First-principles data

Compound; Space group; Theory; Volume of the unit cell (hexagonal axes) [Å³]; Number of formula units Z; Volume per atom [Å³]
LaYCI2; #160; BEEF-vdW; 464.5; 3; 30.97